Calculated properties

Calculations on tungsten phosphide (WP2) in C2/m, monoclinic (-1.5% uniaxial strain along [100]) with HSEsol yield a density of states within about 0.2 eV of the Fermi level of 0.154 states/eV per atom, an energy relative to the unstrained cell of 4.574 meV/atom and a uniaxial stress, positive in tension of -6.954 GPa.
Calculations on Mo4Se3 in R-3m with LDA yield a density of states within about 0.2 eV of the Fermi level of 0.562 states/eV per atom.
Calculations on the Ti-Cu-Ga compound TiCu2Ga in P63/mmc, hexagonal with r2SCAN yield a density of states within about 0.2 eV of the Fermi level of 0.454 states/eV per atom.
Calculations on the Ta-Pt compound TaPt3 in Pm-3m, cubic (-2% biaxial strain in the (110) plane) with WC yield a density of states within about 0.2 eV of the Fermi level of 1.118 states/eV per atom, a mean Fermi velocity of 2.626 10⁵ m/s, an energy relative to the unstrained cell of 11.20 meV/atom and a mean in-plane stress, positive in tension of -5.234 GPa.